Calculated properties

sodium copper fluoride NaCuF$_2$ (space group R$\bar{3}$m) | DFT (r2SCAN) | conventional cell volume (hexagonal axes, Z = 3): 166.4 Å³
TiMoGe2Si2 (space group C2) | hybrid DFT (HSE06) | conventional cell volume (12 atoms): 173.6 Å³ | volume per atom: 14.47 Å³